Calculated properties

| crystal | space group | theory | result |
|---|---|---|---|
| Rb$_{2}$PoBr$_{2}$Cl$_{4}$ | I4/m, #87 | r2SCAN+rVV10 shifted to the HSE06 gap | refractive index n (λ → ∞) 1.98; clamped-ion dielectric permittivity ε(∞) 3.92; optical constant n at 589 nm 2.07; birefringence in the long-wavelength limit 0.125; refractive-index anisotropy at 589 nm 0.170; V$_{d}$ 14 |
| Cs$_{2}$AuIF$_{8}$ | Immm, #71 | r2SCAN shifted to the HSE06 gap | refractive index n (λ → ∞) 1.64; clamped-ion dielectric permittivity ε(∞) 2.69; optical constant n at 589 nm 1.66; birefringence in the long-wavelength limit 0.222; refractive-index anisotropy at 589 nm 0.241; V$_{d}$ 42 |
| KGeVTe$_{3}$ | P2$_{1}$/m, #11 | r2SCAN+rVV10 shifted to the HSE06 gap | refractive index n (λ → ∞) 3.56; clamped-ion dielectric permittivity ε(∞) 12.7; optical constant n at 589 nm 3.37; birefringence in the long-wavelength limit 1.238; refractive-index anisotropy at 589 nm 0.691; direct-transition absorption onset at α = 1 × 10⁴ cm⁻¹ 0.65 eV |
| Na$_{2}$BeS$_{2}$ | Ibam, #72 | r2SCAN shifted to the HSE06 gap | refractive index n (λ → ∞) 1.99; clamped-ion dielectric permittivity ε(∞) 3.94; optical constant n at 589 nm 2.04; birefringence in the long-wavelength limit 0.056; refractive-index anisotropy at 589 nm 0.061; V$_{d}$ 24 |
| Cs$_{4}$CaSn$_{3}$Br$_{12}$ | Im$\bar{3}$m, #229 | r2SCAN+rVV10 shifted to the HSE06 gap | refractive index n (λ → ∞) 2.16; clamped-ion dielectric permittivity ε(∞) 4.68; optical constant n at 589 nm 2.67; direct-transition absorption onset at α = 1 × 10⁴ cm⁻¹ 1.95 eV; computed absorption edge offset above E$_{g}$ 0.02 eV; direct-transition absorption onset at α = 10 × 10⁴ cm⁻¹ 2.37 eV |
| YCrSe$_{3}$ | Pnma, #62 | r2SCAN shifted to the HSE06 gap | refractive index n (λ → ∞) 3.35; clamped-ion dielectric permittivity ε(∞) 11.2; optical constant n at 589 nm 3.66; birefringence in the long-wavelength limit 0.275; refractive-index anisotropy at 589 nm 0.147; direct-transition absorption onset at α = 1 × 10⁴ cm⁻¹ 1.22 eV |
| Li2S·5H2O | Cmcm | r2SCAN+rVV10 shifted to the HSE06 gap | refractive index n (λ → ∞) 1.68; clamped-ion dielectric permittivity ε(∞) 2.82; optical constant n at 589 nm 1.70; birefringence in the long-wavelength limit 0.047; refractive-index anisotropy at 589 nm 0.052; V$_{d}$ 38 |
| C$_{10}$H$_{9}$N$_{3}$O$_{3}$ | P$\bar{1}$, #2 | r2SCAN+rVV10 shifted to the HSE06 gap | refractive index n (λ → ∞) 1.84; clamped-ion dielectric permittivity ε(∞) 3.39; optical constant n at 589 nm 1.91; birefringence in the long-wavelength limit 0.569; refractive-index anisotropy at 589 nm 0.670; V$_{d}$ 16 |
| La$_{2}$SiO$_{4}$(CN$_{2}$) | P2$_{1}$/c, #14 | r2SCAN shifted to the HSE06 gap | refractive index n (λ → ∞) 1.92; clamped-ion dielectric permittivity ε(∞) 3.67; optical constant n at 589 nm 1.95; birefringence in the long-wavelength limit 0.165; refractive-index anisotropy at 589 nm 0.180; V$_{d}$ 42 |
| C$_{24}$H$_{42}$As$_{2}$Br$_{2}$Pd | P$\bar{1}$, #2 | r2SCAN+rVV10 shifted to the HSE06 gap | refractive index n (λ → ∞) 1.80; clamped-ion dielectric permittivity ε(∞) 3.23; optical constant n at 589 nm 1.85; birefringence in the long-wavelength limit 0.135; refractive-index anisotropy at 589 nm 0.175; V$_{d}$ 18 |
| YPtSb | F-43m | r2SCAN shifted to the HSE06 gap | refractive index n (λ → ∞) 4.00; clamped-ion dielectric permittivity ε(∞) 16.0; optical constant n at 589 nm 4.79; direct-transition absorption onset at α = 1 × 10⁴ cm⁻¹ 0.85 eV; computed absorption edge offset above E$_{g}$ 0.06 eV; direct-transition absorption onset at α = 10 × 10⁴ cm⁻¹ 1.55 eV |
| LiTlThCl$_{6}$ | P$\bar{3}$1c, #163 | r2SCAN+rVV10 shifted to the HSE06 gap | refractive index n (λ → ∞) 1.76; clamped-ion dielectric permittivity ε(∞) 3.10; optical constant n at 589 nm 1.79; birefringence in the long-wavelength limit 0.003; refractive-index anisotropy at 589 nm 0.003; V$_{d}$ 35 |